Within r²SCAN, Y₃NiPt₂ [P2₁/m, No. 11] is found to have a density of states at the Fermi level with spin-orbit coupling of 0.65 per eV per atom and a cohesive energy with SOC of 5.52 eV atom⁻¹.
ScPt₂Ge [Cmcm, No. 63] was studied in r²SCAN, where its density of states at the Fermi level with spin-orbit coupling equals 0.28 per eV per atom.
Within r²SCAN, NbNi₃Au₂ [Cmmm, No. 65] is found to have a density of states at the Fermi level with spin-orbit coupling of 0.57 per eV per atom.
Within r²SCAN, PtAuSn₂ [Pmmn, No. 59] is found to have a density of states at the Fermi level with spin-orbit coupling of 0.36 per eV per atom.
Zr₄SnN₂S [P6̄m2, No. 187] was studied in r²SCAN, where its density of states at the Fermi level with spin-orbit coupling equals 0.51 per eV per atom.
In₂Ga₃Sn₂ [P1̄, No. 2] was studied in r²SCAN, where its density of states at the Fermi level with spin-orbit coupling equals 0.34 per eV per atom.
Mg₃Au₆In [P2₁/m, No. 11] was studied in r²SCAN, where its density of states at the Fermi level with spin-orbit coupling equals 0.26 per eV per atom.
Within r²SCAN, Sr2Pt4AgSn3 [P-4m2] is found to have a density of states at the Fermi level with spin-orbit coupling of 0.46 per eV per atom.
Sr₂Mg₄GaSn₃ [P4̄m2, No. 115] was studied in r²SCAN, where its density of states at the Fermi level with spin-orbit coupling equals 0.30 per eV per atom.
La₆GaSn₂ [P6̄2m, No. 189] was studied in r²SCAN, where its density of states at the Fermi level with spin-orbit coupling equals 0.70 per eV per atom.
LaAgSn [P6₃/mmc, No. 194] was studied in r²SCAN, where its density of states at the Fermi level with spin-orbit coupling equals 0.17 per eV per atom.
As₈Te₉ [R3̄m, No. 166] was studied in r2SCAN+rVV10, where its density of states at the Fermi level with spin-orbit coupling equals 0.03 per eV per atom.